Computed values

We ran HSE on Sr7GeN6 in Pbcn and found that its computed least direct gap is 2.17 eV and its computed band gap with spin-orbit coupling is 2.15 eV.
When Ba5Ga2 in Ibam is calculated with r²SCAN, the plasma frequency is 0.64 eV, the rms Fermi velocity is 1.65 ×10⁵ m/s, the resistivity times mean free path is 227 ×10⁻¹⁶ Ω m², the lowest plasma frequency is 0.59 eV, the highest plasma frequency is 0.67 eV and the resistivity times mean free path along best axis is 199 ×10⁻¹⁶ Ω m².
When PdTcO5 in P1 is calculated with r²SCAN+rVV10, the energy above hull is 104 meV/atom, the cohesive energy is 4.61 eV/atom and the density is 4.15 g/cm³.
When In2Al2PAs3(11-20) surface in P3m1 (10.3 Å thick layer) is calculated with r²SCAN, the surface ionization energy is 5.4 eV.
We ran HSE on Ba2SrIn in P4mm and found that its elastic Debye temperature is 122.4 K.
When Na4ThSe4 in C2/m is calculated with r²SCAN+rVV10, the energy above hull is 54 meV/atom, the cohesive energy is 3.95 eV/atom, the density is 3.99 g/cm³ and the formation energy with spin-orbit coupling is -1.536 eV/atom.
We ran r²SCAN on Zr6AuSn2 in P-62m and found that its energy of formation is -0.5 eV/atom.
We ran HSE on Ba2Ti6O13(0 0 1) surface in C2/m (O-terminated, with Ti (out of BaTi) and O beneath, from the bulk band edges) and found that its surface ionization energy is 3.5 eV.
When RbCdClBr2 in P21/m (+1.5% equibiaxial strain in (001)) is calculated with GGA-PBEsol, the static permittivity is 9.
We ran HSE on Hf2ZrN2 in C2/m and found that its computed band gap is 0.0 eV.
When AgHg2InSe2S2 in Pc is calculated with PET-OMat-S (machine-learned potential), the energy of formation is -0.3 eV/atom.
We ran HSE on Ba3U2O7 in C2 and found that its sizes of the largest moments within atomic spheres (U) is 1.64 μB.
We ran r²SCAN+rVV10 on TlSrVS4 in P21/m and found that its elastic constant (C44) is 8.9 GPa, its elastic constant (C55) is 16.9 GPa, its elastic constant (C66) is 4.9 GPa, its elastic constant (C15) is -13.1 GPa, its elastic constant (C25) is -1.2 GPa and its elastic constant (C35) is 2.9 GPa.
We ran r²SCAN+rVV10 on Cs5RbIn2Bi2As2(2 0 -1) surface in C2/m and found that its surface energy is 0.2 J/m2.
When Sr8PdGa2 in C2/m is calculated with r²SCAN, the resistivity times mean free path along worst axis is 54.5 ×10⁻¹⁶ Ω m² and the spin polarisation of current is -7 %.
When RbNaBeCl4 in P21/m is calculated with r²SCAN+rVV10, the electron density of states mass is 0.42 m_e, the effective density of conduction states at 300 K is 6.9e+18 per cm³, the distance to the next conduction band is 1.45 eV, the hole mass is 3.9 m_e, the hole density of states mass is 5.9 m_e and the effective density of valence states at 300 K is 3.6e+20 per cm³.
We ran r²SCAN on double perovskite Sr2LuRuO6 and found that its elastic constant (C46) is 2.6 GPa.
When Sr2AgAu4Si3 in P-4m2 is calculated with r²SCAN, the nearest neighbours (Au–Si) is 2.42 Å, the nearest neighbours (Ag–Au) is 2.67 Å and the nearest neighbours (Sr–Au) is 3.35 Å.
When GeBr4 in I-42m (under 6 GPa) is calculated with HSE06+BSE, the binding energy of the lowest direct exciton is 0.746 eV, the energy of the lowest bright exciton is 3.221 eV and the refractive index at 589 nm with excitons is 2.277.
We ran r²SCAN with HSE06 band edges on Cd on Al's site in AgCd2AlS4 in I-42m (in the growth that favours it most) (remark: further charges may be stable) and found that its formation energy with Fermi level in mid gap is 0.72 eV.
When Sr2Pd3O8 in R-3m is calculated with r²SCAN, the energy above hull is 20 meV/atom, the cohesive energy is 4.34 eV/atom and the density is 5.69 g/cm³.
We ran r²SCAN on ZnS(001) covered by Sc5Si3 and found that its interface energy is -1.15 J/m².
When CuMn4AlSe8 in F-43m is calculated with r²SCAN, the mean Bader basin volume (Cu) is 15.1 Å³, the mean Bader basin volume (Mn) is 11.3 Å³, the mean Bader basin volume (Al) is 6.8 Å³ and the mean Bader basin volume (Se) is 28.9 Å³.
When orthorhombic LaScO3(100) on top of body-centered cubic Mo(110) is calculated with r²SCAN+rVV10 (remark: an idealized interface; this method failed its lab check), the inverse interface capacitance with relaxed ions is -0.4 m²/F and the added equivalent oxide thickness with relaxed ions is -0.1 Å.
We ran r²SCAN+U on inverse spinel NiFe2O4 in Imma and found that its bulk over shear modulus is 2.61, its longitudinal sound speed is 7.49 km/s, its transverse sound speed is 3.77 km/s, its mean sound speed is 4.23 km/s, its Debye temperature is 576 K and its minimum lattice thermal conductivity is 1.8 W/(m K). Experiment gives NiFe2O4 (spinel, Fd-3m) a longitudinal speed of sound of 7.23 km/s (polycrystal) and a transverse speed of sound of 3.66 km/s (polycrystal).
We ran r²SCAN on FeIr5 in P2/m and found that its elastic constant (C46) is 43.4 GPa.
We ran r²SCAN on ScHf5Co6 in Immm and found that its magnetisation is 0.31 T and its spin polarisation at Fermi level is 64 %.
We ran r²SCAN+rVV10 on a-GeAsTeSe (atomic ratio Ge:As:Te:Se = 15:22:19:44) (remark: a learned potential made the glass) and found that its density is 4.590 g/cm³, its Young's modulus is 14.996 GPa, its mean coordination is 2.537, its mean bond length is 2.476 Å and its formation energy is -0.061 eV/atom.
We ran BLYP on Sr3Al2SnGe in Imm2 and found that its density of states within about 0.2 eV of the Fermi level is 0.293 states/eV per atom.
When Ca2Ni3CuSi2(10-10) surface in P3m1 (terminated by half a layer of CaNi2, with CaNiCu beneath) is calculated with r²SCAN, the work function is 3.5 eV.
When AuIn3P2Te2 in P-4m2 is calculated with PET-MAD-S 1.6+D3(BJ) (machine-learned potential), the energy of formation is -0.3 eV/atom.
When Na2PdS2 in Cmc21 is calculated with r²SCAN, the strongest Raman line is 330 cm-1, the strongest Raman line percent of area is 18, the strongest Raman line efficiency is 710 ×10⁻⁹ per cm per sr, the total Raman efficiency is 3900 ×10⁻⁹ per cm per sr and the mean electronic permittivity is 6.08.